cubic zirconium monocarbide; PET-OMAD-S (machine-learned potential); unit cell volume 101.7 Å³; number of formula units Z 4
CsRb5Cl6 (C2/m); r2SCAN+rVV10; unit cell volume (24 atoms) 867.4 Å³; volume per atom 36.14 Å³
Zr<sub>3</sub>GeP (#63); PBEsol; unit cell volume (20 atoms) 388.2 Å³
V<sub>4</sub>Mo<sub>2</sub>O<sub>15</sub> (#12); r2SCAN+U; unit cell volume (42 atoms) 550.2 Å³
KIrSe<sub>2</sub> (#166); HSE06; unit cell volume (hexagonal axes) 274.5 Å³; number of formula units Z 3; volume per atom 22.88 Å³
ZrVSe<sub>4</sub> (#123); PBEsol; unit cell volume (6 atoms) 126.8 Å³
AlGa2N2P (Imm2); MS-PBEl; unit cell volume 166.7 Å³; number of formula units Z 2
YAuZnAl<sub>2</sub> (#107); LDA; unit cell volume 181.7 Å³; number of atoms in the cell 10; volume per atom 18.17 Å³
Y<sub>2</sub>Rh<sub>3</sub>Si<sub>5</sub> (#72); r²SCAN; unit cell volume 652.0 Å³; number of formula units Z 4; volume per atom 16.30 Å³
Hf3Co2NiSi3 (P3m1); PBEsol; unit cell volume 142.7 Å³; number of atoms in the cell 9; volume per atom 15.85 Å³
TaPO<sub>5</sub> (#15); LAK; unit cell volume (Z = 4) 352.7 Å³; volume per atom 12.60 Å³
CdAlPS (#160); PBEsol; unit cell volume (hexagonal axes) 266.6 Å³; number of formula units Z 3; volume per atom 22.22 Å³
TaW<sub>3</sub>S<sub>2</sub>Se<sub>6</sub> (#6); GFN1-xTB (tight binding); unit cell volume 216.6 Å³; number of formula units Z 1
CaGaIn<sub>5</sub> (#123); PET-MAD-S 1.6 (machine-learned potential); unit cell volume 180.9 Å³; number of atoms in the cell 7
LaSn<sub>2</sub> (#64); PBE+D3(BJ); unit cell volume 706.8 Å³; number of atoms in the cell 24
Hg3S2Se (R3m); HSE06; unit cell volume (hexagonal axes, 18 atoms) 488.2 Å³; volume per atom 27.12 Å³